Simulation summary

According to r²SCAN+SOC, holes in orthorhombic Y$_2$TiO$_5$ (space group Pnma, orthorhombic) has a S (300 K, doping 1e+18 cm⁻³) of 704 uV/K, a S (300 K, doping 1e+19 cm⁻³) of 505 uV/K, a S (300 K, doping 1e+20 cm⁻³) of 306 uV/K and a S (300 K, doping 1e+21 cm⁻³) of 105 uV/K.
According to HSE06+SOC, electrons in yttrium orthoniobate (YNbO$_4$) (space group P2/c, monoclinic) has a S (300 K, doping 1e+18 cm⁻³) of -645 uV/K, a S (300 K, doping 1e+19 cm⁻³) of -447 uV/K, a S (300 K, doping 1e+20 cm⁻³) of -254 uV/K and a S (300 K, doping 1e+21 cm⁻³) of -91 uV/K.
At the r²SCAN+SOC level, electrons in SrZnPF (space group P4/nmm, tetragonal) shows a S (300 K, doping 1e+18 cm⁻³) of -380 uV/K, a S (300 K, doping 1e+19 cm⁻³) of -194 uV/K and a S (300 K, doping 1e+20 cm⁻³) of -59 uV/K.
At the r²SCAN+SOC level, electrons in zinc-blende magnesium sulphide shows a S (300 K, doping 1e+18 cm⁻³) of -333 uV/K, a S (300 K, doping 1e+19 cm⁻³) of -154 uV/K, a S (300 K, doping 1e+20 cm⁻³) of -88 uV/K and a S (300 K, doping 1e+21 cm⁻³) of -31 uV/K.
According to r²SCAN+SOC, electrons in BaSbO$_2$Cl (space group Cmcm, orthorhombic) has a S (300 K, doping 1e+18 cm⁻³) of -561 uV/K, a S (300 K, doping 1e+19 cm⁻³) of -364 uV/K, a S (300 K, doping 1e+20 cm⁻³) of -179 uV/K and a S (300 K, doping 1e+21 cm⁻³) of -37 uV/K.
At the r²SCAN+SOC level, holes in zinc hexafluoroantimonate (ZnSb$_2$F$_{12}$) (space group P-1, triclinic) (remark: The holes are so heavy that they may hop rather than move in bands, which the calculation assumes) shows a S (300 K, doping 1e+18 cm⁻³) of 803 uV/K, a S (300 K, doping 1e+19 cm⁻³) of 605 uV/K, a S (300 K, doping 1e+20 cm⁻³) of 407 uV/K and a S (300 K, doping 1e+21 cm⁻³) of 209 uV/K.
According to HSE06+SOC, holes in BiMg$_2$AlO$_6$ (space group R3, rhombohedral) has a S (300 K, doping 1e+18 cm⁻³) of 756 uV/K, a S (300 K, doping 1e+19 cm⁻³) of 558 uV/K, a S (300 K, doping 1e+20 cm⁻³) of 361 uV/K and a S (300 K, doping 1e+21 cm⁻³) of 177 uV/K.
At the HSE06+SOC level, electrons in RbZn(HSeO3)2Cl (space group P2/c) shows a S (300 K, doping 1e+18 cm⁻³) of -516 uV/K, a S (300 K, doping 1e+19 cm⁻³) of -320 uV/K, a S (300 K, doping 1e+20 cm⁻³) of -139 uV/K and a S (300 K, doping 1e+21 cm⁻³) of -33 uV/K.